r2SCAN run on tetragonal Co4 Mn5 Ru1 (space group P4/mmm, tetragonal) finished: formation enthalpy = -0.1 eV per atom
PET-MAD-S 1.6 (machine-learned potential) run on orthorhombic Hf1 In1 Zr4 (space group Cmmm, orthorhombic) finished: formation enthalpy = -0.1 eV per atom
r2SCAN+U+rVV10 run on Mn2WO7 (space group P3c1) finished: formation enthalpy = -1.9 eV per atom
PET-OMat-S (machine-learned potential) run on orthorhombic Hf1 N2 V1 (space group Pmmn, orthorhombic) (remark: not the ground state) finished: formation enthalpy = -1.4 eV per atom
r2SCAN run on tetragonal Ge4 La1 Sr1 (space group I-4m2, tetragonal) finished: formation enthalpy = -0.6 eV per atom
r2SCAN run on Ba24BiSc23O60 (space group Pm) finished: formation enthalpy = -3.4 eV per atom
PBEsol run on cubic Ge1 Pt1 Te1 (space group P213, cubic) finished: formation enthalpy = -0.5 eV per atom
r2SCAN run on Co4RuBe20Al4Si (space group R3m) finished: formation enthalpy = -0.3 eV per atom
r2SCAN run on tetragonal B2 Nb2 Ru1 (space group P4/mnc, tetragonal) finished: formation enthalpy = -0.7 eV per atom
r2SCAN run on monoclinic Eu1 Li1 Se3 Y1 (space group C2/m, monoclinic) finished: formation enthalpy = -2.1 eV per atom
PBEsol run on YPdGa (space group P-62m) finished: formation enthalpy = -0.9 eV per atom
r2SCAN+U run on monoclinic Ba1 Fe4 Mn2 O11 (space group Cc, monoclinic) finished: formation enthalpy = -2.0 eV per atom